With r²SCAN+U+rVV10 with independent particles and HSE06's gap, where absorption reaches 1 per μm, we obtain for VOCl in No. 59 (structure optimized with r2SCAN+rVV10+U) (remark: by direct transitions alone, 0.23 eV above the indirect gap) a calculated optical gap of 3.26 eV. As measured, it has a band gap of 2.1 eV.
Calculations on chalcopyrite ZnSiAs2 in I-42d (on the r2SCAN structure) with r²SCAN with independent particles and HSE06's gap, where absorption reaches 1 per μm yield a calculated optical gap of 2.16 eV. When it is measured, the band gap is 1.7 eV (chalcopyrite, 300 K, direct).
Calculations on red bronze KMo3O9 in C2/m (on the r2SCAN structure) with G0W0 and the Wannier-Mott model, for the lowest exciton, which may be dark or indirect (remark: with the binding by the Wannier–Mott model) yield a calculated optical gap of 1.15 eV.